DFT results

Q: What does r²SCAN+rVV10 give for ZnMnCrTe3 (P3m1)?
A: The unit cell volume (Z = 4) is 612.5 Å³.

Q: What does SCAN give for TaS (P6_3/mmc)?
A: The unit cell volume is 60.37 Å³, the number of formula units Z is 2 and the volume per atom is 15.09 Å³.

Q: What does DFT-LDA give for ZrHf2Ru (P4mm)?
A: The unit cell volume (Z = 1) is 73.97 Å³ and the volume per atom is 18.49 Å³.

Q: What does r²SCAN+U give for Na12Co4GeO4(CO3)4(PO4)3 (P1)?
A: The unit cell volume is 605.8 Å³ and the number of formula units Z is 1.

Task: estimate the GGA-PBEsol result for ZrPtIn (F-43m).
Answer: unit cell volume 258.0 Å³, number of formula units Z 4 and volume per atom 21.50 Å³

Q: What does PBE+D3 give for RbPbI2Br (P4/mmm)?
A: The unit cell volume is 237.1 Å³ and the number of atoms in the cell is 5.

Task: estimate the GGA-PBEsol result for SnGeSe2 (Cm).
Answer: unit cell volume 190.9 Å³ and number of formula units Z 2

Q: What does Tersoff (force field) give for hexagonal-diamond Ge?
A: The unit cell volume (4 atoms) is 90.51 Å³ and the volume per atom is 22.63 Å³.

Q: What does GGA-PBEsol give for Ba2Mg4AlSn3 (P-4m2)?
A: The unit cell volume is 277.1 Å³ and the number of formula units Z is 1.

Q: What does r2SCAN meta-GGA give for Hf2Zn (I4/mmm)?
A: The unit cell volume is 117.2 Å³, the number of formula units Z is 2 and the volume per atom is 19.53 Å³.

Q: What does r2SCAN meta-GGA give for Ti5Hg2C3 (R-3m)?
A: The unit cell volume (hexagonal axes) is 414.0 Å³ and the number of atoms in the cell is 30.

Task: estimate the GGA-PBE result for Ta3C2 (Fddd).
Answer: unit cell volume (Z = 16) 1038 Å³

Q: What does GGA-PBEsol give for Ti5Ru4Cu (P4/m)?
A: The unit cell volume (Z = 1) is 141.0 Å³.

Task: estimate the r2SCAN meta-GGA result for ScZrMnNi3 (R3m).
Answer: unit cell volume (hexagonal axes, 18 atoms) 256.5 Å³

Task: estimate the GGA-PBEsol result for Co3Pd2Ni3 (R3m).
Answer: unit cell volume (hexagonal axes, 24 atoms) 279.3 Å³ and volume per atom 11.64 Å³

Task: estimate the r2SCAN meta-GGA result for Ga5Si11As4 (R3m).
Answer: unit cell volume (hexagonal axes, 60 atoms) 1279 Å³

Q: What does PET-OMat-S (machine-learned potential) give for AgGaSiSe4 (I-4)?
A: The unit cell volume is 359.1 Å³ and the number of formula units Z is 2.

Task: estimate the GGA-PBEsol result for NiFe (R-3m).
Answer: unit cell volume (hexagonal axes) 64.68 Å³ and number of atoms in the cell 6

Q: What does GGA-PBEsol give for Y4BS3 (Cmmm)?
A: The unit cell volume is 321.8 Å³, the number of formula units Z is 2 and the volume per atom is 20.11 Å³.

Q: What does r²SCAN+U give for CoMnO3(OH) (Pm)?
A: The unit cell volume (Z = 1) is 55.72 Å³ and the volume per atom is 7.960 Å³.

Task: estimate the r²SCAN+D4 result for BiOF (Pnma).
Answer: unit cell volume (12 atoms) 172.6 Å³ and volume per atom 14.38 Å³

Task: estimate the rVV10 result for C6H4BBrO2 (C2/c).
Answer: unit cell volume 647.7 Å³ and number of atoms in the cell 56

Task: estimate the r2SCAN meta-GGA result for MgPdCu (P3).
Answer: unit cell volume (Z = 26) 1119 Å³

Q: What does r²SCAN+U+rVV10 give for TlCrCl3 (C2/c)?
A: The unit cell volume is 485.6 Å³ and the number of formula units Z is 4.